Calculated properties

r²SCAN+SOC run on triclinic Ba2Te3 (P-1), CB electrons (remark: The undoped crystal's own electrons and holes change the coefficient by 10 μV/K or more up to 10¹⁸ per cm³ at 900 K, and the second set's often at heavier doping and lower temperature too. Those values hang on the gap, and on giving electrons and holes the same relaxation time. r2SCAN usually makes a gap too narrow. HSE06 gives these bands a gap of 1.41 eV) finished: maximum S²σ/τ at 300 K = 17 ×10¹⁰ W/(m K² s), maximum S²σ/τ at 600 K = 48 ×10¹⁰ W/(m K² s), maximum S²σ/τ at 900 K = 83 ×10¹⁰ W/(m K² s)
r²SCAN+rVV10 run on Ba2H2O (Ibam) finished: energy above the convex hull = 81 meV per atom, cohesion energy = 3.84 eV atom⁻¹, mass density = 4.11 g/cm3
DFT (r2SCAN) run on hexagonal Pt9Sc5Si7 (P-6) finished: shear modulus of elasticity = 82.7 GPa, modulus of elasticity in tension = 215 GPa, lateral contraction ratio ν = 0.30, mass density = 10.8 g/cm3, modulus of hydrostatic compression = 177 GPa, universal anisotropy index (5G_V/GR + KV/KR − 6) = 0.04
hybrid DFT (HSE06) run on orthorhombic CoNiMgO4 (Imma) finished: calculated energy gap = 1.43 eV
DFT (r2SCAN) run on monoclinic InBiSeS2 (P2_1/m) finished: magnetic moment per atom = 0.00 μ_B/atom
SevenNet-l3i5 (machine-learned potential) run on PbNb6S16 (Amm2) finished: formation energy from the elements = -0.64 eV atom⁻¹
DFT (PBEsol) run on monoclinic Ga2Hf6Y4N5 (C2/m) finished: shear modulus of elasticity = 98 GPa, modulus of elasticity in tension = 241 GPa
DFT (r2SCAN) run on trigonal Fe4NaN4 (P-3m1) finished: shear modulus of elasticity = 49 GPa, modulus of elasticity in tension = 130 GPa